## CeScCSe in P6_3mc
PBE results
unit cell volume: 153.3 Å³
number of formula units Z: 2